SOGGA predicts that rhombohedral Li-Ca-Ru-Ga compound LiCa3Ru2Ga6 [No. 160] has a volume of the unit cell (hexagonal axes, 36 atoms) of 639.2 Å³.

MACE-MPA-0 (machine-learned potential) gives monoclinic La4VP2Se [No. 10] (remark: not the ground state) a volume of the unit cell of 228.5 Å³, a number of atoms in the cell of 8 and a volume per atom of 28.57 Å³.

GFN1-xTB (tight binding) predicts that rhombohedral Pb4MgSe2Te3 [No. 160] has a volume of the unit cell (hexagonal axes, Z = 3) of 810.3 Å³.

GGA-PBEsol predicts that CuCd2InS4 [I-42m] has a volume of the unit cell of 362.2 Å³ and a number of atoms in the cell of 16.

r²SCAN predicts that orthorhombic Sc5As4S [No. 71] has a volume of the unit cell (20 atoms) of 401.0 Å³.

r²SCAN+U gives CuCoV2O7 [P1] a volume of the unit cell (11 atoms) of 131.0 Å³.

SevenNet-0 (machine-learned potential) gives CsCl-type TiZn a volume of the unit cell of 31.12 Å³, a number of formula units Z of 1 and a volume per atom of 15.56 Å³.

GGA-PBEsol gives TiTaNb2Co8 [R3m] a volume of the unit cell (hexagonal axes, Z = 3) of 434.0 Å³.

r²SCAN gives cubic Mg6ZrO8 (magnesium zirconium oxide) [No. 225] a volume of the unit cell (60 atoms) of 631.2 Å³ and a volume per atom of 10.52 Å³.

HSE gives Hf2MoIn [P4/mmm] a volume of the unit cell (4 atoms) of 80.24 Å³.

GGA-PBEsol gives triclinic Li4Cd2Si2SeS5Te2 [No. 1] a volume of the unit cell of 361.8 Å³, a number of formula units Z of 1 and a volume per atom of 22.61 Å³.

r²SCAN predicts that BaIr4Si4 [I4/m] has a volume of the unit cell (18 atoms) of 317.3 Å³.

PBE+D3(BJ) predicts that hexagonal NbSSe [No. 187] has a volume of the unit cell (Z = 2) of 119.5 Å³.

GGA-PBEsol gives aluminium (Al) a volume of the unit cell (4 atoms) of 64.73 Å³ and a volume per atom of 16.18 Å³.

HISS predicts that hexagonal Ta-Cu-Ni compound TaCuNi [No. 194] has a volume of the unit cell of 79.79 Å³ and a number of formula units Z of 2.

GGA-PBEsol gives rhombohedral Mg-Pt-Zn-Ga compound MgPt2Zn2Ga2 [No. 166] a volume of the unit cell (hexagonal axes) of 329.5 Å³ and a number of atoms in the cell of 21.